First-principles data

## TaW₂ [I4/mmm]
r2SCAN meta-GGA results
resistivity times mean free path along worst axis: 12.3 ×10⁻¹⁶ Ω m²

## Na₂Cu₂Se₃ [C2/m]
r2SCAN meta-GGA results
resistivity times mean free path along worst axis: 76.0 ×10⁻¹⁶ Ω m²

## Tm₆Ni₂Ga [Immm]
r2SCAN meta-GGA results
resistivity times mean free path along worst axis: 37.5 ×10⁻¹⁶ Ω m²

## Ba4MgIr3O12 [R-3m]
r2SCAN meta-GGA results
resistivity times mean free path along worst axis: 72.7 ×10⁻¹⁶ Ω m²

## Au5Zn3 [Cmmm]
r2SCAN meta-GGA results
resistivity times mean free path along worst axis: 11.6 ×10⁻¹⁶ Ω m²

## In4GaSn2 [R-3m]
r2SCAN meta-GGA results
resistivity times mean free path along worst axis: 12.9 ×10⁻¹⁶ Ω m²

## Sr₂Pt₃AgAs₄ [P-4m2]
r2SCAN meta-GGA results
resistivity times mean free path along worst axis: 46.5 ×10⁻¹⁶ Ω m²

## SrMgCu [P-62m]
r2SCAN meta-GGA results
resistivity times mean free path along worst axis: 18.9 ×10⁻¹⁶ Ω m²